DFT results

Q: What does r2SCAN+rVV10 give for C9H9N [P21/c]?
A: The volume of the conventional unit cell (Z = 4) is 706.0 Å³.

Task: estimate the PET-MAD-S 1.6 (machine-learned potential) result for BaZn3Si [R3m].
Answer: conventional cell volume (hexagonal axes, Z = 3) 340.5 Å³ and volume per atom 22.70 Å³

Task: estimate the r²SCAN result for Co1 Ir2 Ni3 Pd2 Si4 [Amm2].
Answer: unit cell volume (24 atoms) 295.9 Å³ and volume per atom 12.33 Å³

Task: estimate the r²SCAN result for Ba6 O8 Zr1 [I4/mmm].
Answer: unit-cell volume 589.5 Å³ and number of formula units Z 2

Q: What does r²SCAN give for BaCuBS3 [C2/m]?
A: The unit cell volume is 530.4 Å³ and the number of atoms in the cell is 24.

Q: What does r2SCAN+rVV10 give for double perovskite NaCa2IO6?
A: The cell volume V is 248.8 Å³ and the number of formula units Z is 2.

Q: What does GGA-PBEsol give for TiHf2TaO8 [P2]?
A: The unit cell volume (12 atoms) is 156.8 Å³.

Task: estimate the r²SCAN result for Ti2V2CN3 [R-3m].
Answer: cell volume (hexagonal axes) 220.4 Å³ and number of formula units Z 3

Q: What does GGA-PBEsol give for vacancy-ordered double perovskite Cs2TeCl6?
A: The unit cell volume (Z = 4) is 1134 Å³.

Task: estimate the MS2 result for Ca1 Na1 Sb1 [F-43m].
Answer: cell volume V 398.0 Å³ and number of atoms in the cell 12

Q: What does r²SCAN give for Na2 Ni1 O2 [R-3m]?
A: The volume of the conventional unit cell (hexagonal axes, 15 atoms) is 215.1 Å³.

Task: estimate the GGA-PBE result for Ga1 N3 Sc1 Y1 [P3m1].
Answer: volume of the conventional unit cell (Z = 1) 71.64 Å³ and volume per atom 11.94 Å³

Q: What does GGA-PBEsol give for Fe1 Sn2 [I4/mcm] (remark: not the ground state)?
A: The cell volume V is 217.1 Å³ and the number of atoms in the cell is 12.

Q: What does r2SCAN+SOC give for WTa3C4 [Amm2]?
A: The unit-cell volume is 217.9 Å³ and the number of atoms in the cell is 16.

Task: estimate the PBE+U result for BaGdCuSe3 [Cmcm].
Answer: unit cell volume (Z = 4) 641.3 Å³

Q: What does r2SCAN+rVV10 give for Ru1 Sb1 Tc1 Ti1 [P4mm]?
A: The conventional cell volume (Z = 1) is 62.24 Å³.